Computed values

When CoNi5Zn4 (#123) is calculated with DFT (r2SCAN), the shear modulus of elasticity is 74.4 GPa, the E is 196 GPa, the Poisson ratio (ν) is 0.32, the crystallographic density D_x is 8.94 g/cc, the bulk modulus is 178 GPa and the universal elastic anisotropy index is 2.0. We ran DFT (r2SCAN) on Dy3Si2O6Cl5 (#12) and found that its shear modulus of elasticity is 30.6 GPa, its E is 78.7 GPa, its Poisson ratio (ν) is 0.29, its crystallographic density D_x is 4.39 g/cc, its bulk modulus is 59.4 GPa and its universal elastic anisotropy index is 1.4. When Sc4NiIr3 (I4/mmm) is calculated with DFT (r2SCAN), the shear modulus of elasticity is 65.3 GPa, the E is 173 GPa, the Poisson ratio (ν) is 0.32, the crystallographic density D_x is 10.3 g/cc, the bulk modulus is 161 GPa and the universal elastic anisotropy index is 0.39. When Ca5Si2N6 (#12) is calculated with DFT (r2SCAN), the shear modulus of elasticity is 51.5 GPa, the E is 133 GPa, the Poisson ratio (ν) is 0.29, the crystallographic density D_x is 3.08 g/cc, the bulk modulus is 103 GPa and the universal elastic anisotropy index is 0.68.